cubic RhCoMo₆ (space group Pm3̄) | HSE12s | density of states within about 0.4 eV of the Fermi level 0.671 states/eV per atom | spin polarisation near the Fermi level -3.92 % | largest spin moment on one atom 2.532 μB
monoclinic NbTa₄Se₁₀ (space group Cm) | r2SCAN+D3(BJ) | density of states within about 0.4 eV of the Fermi level 0.572 states/eV per atom